DFT results

SrSc4S6 (space group Cmcm) by r2SCAN -> ε_1 at 633 nm 3.2, imaginary relative permittivity (2nk) at 633 nm 1.4